Within r2SCAN meta-GGA, YAl$_{2}$Sn [P4/mmm, no. 123] is found to have a CIE L* of 85, a redness (a*) of -2, a b* (CIELAB color) of 0.00 and a C*$_{ab}$ of 2. Within an estimate of Ce³⁺'s light (r2SCAN+U ΔSCF and a learned potential's force constants), Cs$_{2}$KYH$_{4}$F$_{2}$ [I4/mmm, no. 139] is found to have an estimated Ce³⁺ Stokes shift of 0.32 eV and an estimated PL linewidth of each Ce(III) doublet component at T = 300 K of 326 meV. Zr3W3Ir2 [Pmm2] was studied in PET-MAD-S 1.6 (machine-learned potential), where its cell volume per atom equals 17 Å³ per atom. Sr$_{2}$P$_{2}$Se$_{6}$ [P2$_{1}$/c, no. 14] was studied in r2SCAN+rVV10 shifted to the HSE06 gap, where its n (E ∥ b, λ = 589 nm) equals 2.55, its refractive index at 589 nm normal to the bc plane equals 2.60 and its real part of the refractive index for E ∥ c at 589 nm equals 2.65. C$_{26}$H$_{26}$O$_{8}$ [P$\bar{1}$, no. 2] was studied in r2SCAN+rVV10, where its effective hole mass parallel to a equals 12 m_e and its hole mass m$_{h}$ at 5° off the b-axis equals 38 m_e. SrNi$_{6}$Cu$_{6}$ [Immm, no. 71] was studied in r2SCAN meta-GGA, where its CIE L* equals 79, its redness (a*) equals 0.00, its b* (CIELAB color) equals 3 and its C*$_{ab}$ equals 3. Within r2SCAN meta-GGA, HfCu$_{4}$Si$_{2}$ [P4$_{2}$/mnm, no. 136] is found to have an Im ε$_{inter}$ at ħω = 0.5 eV of 63, an Im ε$_{inter}$ at ħω = 0.75 eV of 47, an Im ε$_{inter}$ at ħω = 1 eV of 37, an Im ε$_{inter}$ at ħω = 1.25 eV of 30, an Im ε$_{inter}$ at ħω = 1.5 eV of 20 and an Im ε$_{inter}$ at ħω = 2 eV of 15. Within r2SCAN+rVV10 with HSE06 band edges, $\mathrm{V_{P}}$ in Sr$_{3}$AlP$_{3}$ [Cmce, no. 64] (Wyckoff site 16g, x = 0.16, y = 0.2, z = 0.62) (remark: further charges may be stable) is found to have a trap level E$_{t}$ − E$_{v}$ (+3/+2) of 0.17 eV, a trap depth E$_{c}$ − E$_{t}$ (+3/+2) of 1.63 eV, a trap level E$_{t}$ − E$_{v}$ (+2/+1) of 0.73 eV and a trap depth E$_{c}$ − E$_{t}$ (+2/+1) of 1.07 eV. Within HSE06 hybrid DFT, hohmannite (Fe2O(SO4)2·8H2O) [P-1] is found to have a calculated VBM–CBM gap of 4.1 eV. In4N2PAs [I-4] was studied in r2SCAN meta-GGA, where its lowest q = 0 optical phonon frequency ν$_{opt}$ (minus sign if imaginary) equals 73.46 cm^-1. Within HSE06 with spin–orbit coupling, holes in Sr4P2Te [Fd-3m] is found to have a S at carrier concentration 1e+18 cm⁻³ and T = 600 K of 760 μV/K, a S at carrier concentration 1e+19 cm⁻³ and T = 600 K of 562 μV/K, a S at carrier concentration 1e+20 cm⁻³ and T = 600 K of 363 μV/K and a S at carrier concentration 1e+21 cm⁻³ and T = 600 K of 164 μV/K. Within r2SCAN+rVV10 shifted to the HSE06 gap, KSrPrBr6 [P-31c] (remark: 4f levels left out) is found to have a photon energy at which the direct absorption coefficient reaches 1 μm⁻¹ of 5.49 eV, a calculated E$_{onset}$ − E$_{g}$ of 0.14 eV, a photon energy at which the direct absorption coefficient reaches 10 μm⁻¹ of 5.56 eV, a 589 nm absorption coefficient due to k-conserving transitions of 0.00 per μm and a photovoltaic efficiency limit of a 0.5 μm film from direct optical transitions of 0.0 %. Ti$_{2}$Ru$_{3}$Al [P4/mmm, no. 123] was studied in r2SCAN meta-GGA, where its number of electrons in occupied 3d states per Ti atom equals 2.7, its band center ε_3d − E$_{F}$ of occupied Ti states equals -2.29 eV, its number of electrons in occupied 4d states per Ru atom equals 7.5, its band center ε_4d − E$_{F}$ of occupied Ru states equals -2.38 eV, its number of electrons in occupied 3p states per Al atom equals 2.1 and its band center ε_3p − E$_{F}$ of occupied Al states equals -3.50 eV. $\mathrm{Al_{B}}$ in cristobalite-type BPO$_{4}$ (growth conditions most conducive to defect formation) was studied in r2SCAN with HSE06 band edges, where its E$_{f}$(q = 0, E$_{F}$ = E$_{VBM}$) equals 0.59 eV, its E$_{f}$(q = -1, E$_{F}$ = E$_{VBM}$) equals 9.21 eV and its E$_{f}$(q = -2, E$_{F}$ = E$_{VBM}$) equals 16.91 eV. Ba$_{2}$IrO$_{4}$ [I4/mmm, no. 139] (+1% (110) biaxial strain, out-of-plane dimension fixed) was studied in LAK, where its density of states within about 0.2 eV of the Fermi energy equals 0.520 states/eV per atom. $\mathrm{V_{N}}$ in Mg$_{2}$AsN$_{3}$ [Cmc2$_{1}$, no. 36] (8b position, fractional coordinates 0.15, 0.19, 0.41, equilibrated with the material's decomposition products) was studied in r2SCAN with HSE06 band edges (remark: further charges may be stable), where its E$_{f}$(q = +3, E$_{F}$ = E$_{VBM}$) equals -0.47 eV, its E$_{f}$(q = +2, E$_{F}$ = E$_{VBM}$) equals -0.85 eV, its E$_{f}$(q = +1, E$_{F}$ = E$_{VBM}$) equals -0.73 eV and its E$_{f}$(q = -1, E$_{F}$ = E$_{VBM}$) equals 6.96 eV. Hf$_{4}$Zn$_{3}$In [Pmmm, no. 47] was studied in r2SCAN meta-GGA, where its number of electrons in occupied 5d states per Hf atom equals 3.4, its band center ε_5d − E$_{F}$ of occupied Hf states equals -1.83 eV, its number of electrons in occupied 3d states per Zn atom equals 9.9, its band center ε_3d − E$_{F}$ of occupied Zn states equals -7.26 eV, its number of electrons in occupied 5s states per In atom equals 1.1 and its band center ε_5s − E$_{F}$ of occupied In states equals -6.55 eV. Cs$_{2}$Hg$_{2}$F$_{7}$ [P$\bar{1}$, no. 2] was studied in r2SCAN meta-GGA, where its average Bader charge of Cs equals 0.94 e, its average Bader charge of Hg equals 1.43 e and its average Bader charge of F equals -0.68 e. Nb substituting for V in TiV2Si6 [C222] (1 in 8) was studied in HSE06 hybrid DFT, where its density of states within about 0.4 eV of the Fermi energy equals 0.252 states/eV per atom. ordered Zr$_{0.5}$Ti$_{0.5}$SiO$_{4}$ [Pmma, no. 51] ((2,2) superlattice) was studied in HSE06+BSE, where its lowest direct exciton binding energy equals 0.726 eV, its optical gap (lowest bright exciton) equals 3.825 eV and its BSE refractive index at 589 nm equals 2.213. Within r2SCAN+rVV10 with HSE06 band edges, N on Te's site in Cu2Al2Te3Se [C2] (site 4c at 0.25 0.74 0.76, in the growth that favours it most) is found to have an E$_{f}$(q = 0, E$_{F}$ = E$_{VBM}$) of 3.05 eV and an E$_{f}$(q = -1, E$_{F}$ = E$_{VBM}$) of 3.11 eV. Within r2SCAN with HSE06 band edges, $\mathrm{F_{O}}$ in Na$_{2}$MgSi$_{5}$O$_{12}$ pyroxene (at (0.19, 0.49, 0.9), Wyckoff 4g, synthesis conditions most conducive to this defect) is found to have a defect formation energy at mid-gap of 0.56 eV. ordered K$_{0.5}$Li$_{0.5}$PuCl$_{4}$ [P2/m, no. 10] was studied in r2SCAN+U, where its energy above the ground-state hull equals 68 meV per atom and its density equals 3.77 g/cm3. Within DFT-LDA, WPt$_{6}$Ti$_{5}$ [Cmmm, no. 65] is found to have a calculated VBM–CBM gap of 0.0 eV. SrFeSbO$_{5}$ [C2/c, no. 15] was studied in r2SCAN+U, where its enthalpy of formation equals -2.2 eV per atom. Within PET-MAD-S 1.6 (machine-learned potential), Sr6Pt2Au [P-31m] is found to have a compression modulus of 27 GPa. Within r2SCAN meta-GGA, Sc$_{3}$P$_{2}$ [Pnma, no. 62] is found to have an average Bader volume of Sc of 12.6 Å³ and an average Bader volume of P of 28.3 Å³. the GaAs(100) (F$\bar{4}$3m)/ZnGa$_{2}$Se$_{4}$(100) (I$\bar{4}$) interface was studied in r2SCAN+rVV10, where its shortest interfacial contact distance equals 2.38 Å. TaS2 on InAs(001) was studied in r2SCAN with HSE06 band edges (remark: this method failed its lab check), where its Schottky barrier Φ$_{n}$ equals -0.29 eV and its Schottky barrier Φ$_{p}$ equals 0.54 eV. Within r2SCAN+U, LaCr$_{3}$(BO$_{3}$)$_{4}$ [R32, no. 155] is found to have a La RMS displacement per axis at 298 K of 0.079 Å, a Cr RMS displacement per axis at 298 K of 0.058 Å, a B RMS displacement per axis at 298 K of 0.068 Å and an O RMS displacement per axis at 298 K of 0.081 Å. Within r2SCAN meta-GGA, Ca$_{8}$FeGe [P4/nmm, no. 129] (wavelength: 555, thickness: 10) is found to have an a* value of 0.00, a CIELAB yellow-blue coordinate b* of 3, a C* value in CIELAB colour space of 3, a solar-weighted absorptance of a planar surface of 39 %, a light transmittance τ$_{v}$ of a layer of thickness 10 nm under daylight illumination of 51 % and a bandwidth of hyperbolic dispersion of 0.00 eV. Within r2SCAN meta-GGA, CaAl$_{4}$ [I4/mmm, no. 139] is found to have an enthalpy of formation of -0.2 eV per atom.